{"compound": "K2CaCdSb2", "space_group": "P-4m2", "method": "PBEsol", "remark": "doubtful", "orientationally averaged effective hole mass (harmonic average) [mₑ]": 0.311}
{"compound": "tetragonal BaSrOTe", "space_group": "P4/nmm", "system": "superlattice period 1 + 1", "method": "r2SCAN", "remark": "doubtful: two programs disagree under PBEsol", "orientationally averaged effective hole mass (harmonic average) [mₑ]": 0.823}
{"compound": "Ba4SeTe3", "space_group": "Cmmm", "method": "mBEEF", "orientationally averaged effective hole mass (harmonic average) [mₑ]": 0.523}
{"compound": "Lu4O4HF3", "space_group": "Pm", "method": "OFR2", "remark": "doubtful", "orientationally averaged effective hole mass (harmonic average) [mₑ]": 2.616}